| formula | space group | functional | remark | result |
|---|---|---|---|---|
| rhombohedral intermetallic Co2Ag2Cu3 | No. 160 | PBEsol | - | cell volume V (hexagonal axes, 21 atoms) 268.0 Å³; volume per atom 12.76 Å³ |
| tetragonal LuPt5As (lutetium platinum arsenide) | No. 123 | PBEsol | - | cell volume V 115.0 Å³; number of formula units Z 1; volume per atom 16.43 Å³ |
| Cd2HgSTe2 | Imm2 | r2SCAN | - | cell volume V (Z = 2) 382.4 Å³ |
| α-NiS | No. 194 | LDA | - | cell volume V 50.01 Å³; number of formula units Z 2 |
| BaPtO3 | Cmcm | PET-OMAD-S (machine-learned potential) | - | cell volume V 270.2 Å³; number of atoms in the cell 20 |
| rhombohedral TmO3H3 | No. 161 | optB86b-vdW | - | cell volume V (hexagonal axes, Z = 6) 430.5 Å³ |
| bcc K | - | PBEsol | doubtful | cell volume V (2 atoms) 141.4 Å³ |
| cubic intermetallic La2AuCu | No. 225 | r2SCAN | - | cell volume V 411.8 Å³; number of atoms in the cell 16; volume per atom 25.74 Å³ |
| monoclinic Hg2Cd4Se4TeS | No. 8 | PET-OMAD-S (machine-learned potential) | - | cell volume V 688.4 Å³; number of formula units Z 2; volume per atom 28.68 Å³ |
| tetragonal intermetallic Fe5Al4 | No. 139 | r2SCAN | - | cell volume V (18 atoms) 231.8 Å³ |
| orthorhombic RuSe2 (ruthenium selenide) | No. 58 | PBEsol | - | cell volume V 107.8 Å³; number of atoms in the cell 6; volume per atom 17.97 Å³ |
| orthorhombic intermetallic WCrMo | No. 42 | HSE06 | - | cell volume V (12 atoms) 170.7 Å³; volume per atom 14.22 Å³ |
| tetragonal TaCoGe (tantalum cobalt germanide) | No. 129 | r2SCAN | - | cell volume V (6 atoms) 83.77 Å³ |
| Co35BO35N | Pm | r2SCAN+U | - | cell volume V (Z = 1) 841.0 Å³ |
| UWB4 | Cmmm | PBE | - | cell volume V 251.8 Å³; number of atoms in the cell 24; volume per atom 10.49 Å³ |
| tetragonal MgAs2 (magnesium arsenide) | No. 98 | rMS-RPBEl | - | cell volume V 297.6 Å³; number of formula units Z 4 |
| zeta′-GaAg2 | - | MACE-MPA-0 (machine-learned potential) | - | cell volume V 156.1 Å³; number of atoms in the cell 9 |
| tetragonal LaVO4 (lanthanum vanadium oxide) | No. 88 | HSE06 | - | cell volume V (Z = 4) 321.1 Å³; volume per atom 13.38 Å³ |
| orthorhombic WMoN2 (tungsten molybdenum nitride) | No. 44 | PBE | - | cell volume V (8 atoms) 81.89 Å³ |
| tetragonal Co2Li2Na2K2O5 | No. 136 | r2SCAN+U | - | cell volume V 377.3 Å³; number of atoms in the cell 26 |
| monoclinic RuInO4 (ruthenium indium oxide) | No. 13 | MACE-MPA-0 (machine-learned potential) | not the ground state | cell volume V (12 atoms) 145.8 Å³; volume per atom 12.15 Å³ |
| C15 LaOs2 | Fd-3m | PBE | - | cell volume V 466.1 Å³; number of atoms in the cell 24 |
| tetragonal NaSb2NbO6 | No. 99 | SevenNet-0+D3(BJ) (machine-learned potential) | - | cell volume V (Z = 1) 146.6 Å³; volume per atom 14.66 Å³ |
| cubic intermetallic Ta2NbRh | No. 225 | revTPSS | - | cell volume V (16 atoms) 261.8 Å³ |